Crystal & Space group & Theory & Phonon cutoff frequency [1/cm] & Highest Γ-point LO phonon wavenumber [1/cm] & First moment of the normalized phonon density of states [1/cm] & Debye temperature from the mean lattice vibrational frequency [K] & Largest frequency gap in the phonon band structure [1/cm] & Vibrational energy at 0 K [meV/atom] \\
\hline
BaSrMgAsP & Cmc21 & r²SCAN+rVV10 & 342 & 342 & 157 & 301 & 0 & 29.2 \\